Simulation summary

| formula | functional | remark | φ$_{Bp}$ [eV] |
|---|---|---|---|
| crystalline ScTaC$_2$/alumina gate stack, interfacial oxygen 2 nm⁻² | r2SCAN with HSE06 band edges | a learned potential made the glass; doubtful | 4.408 |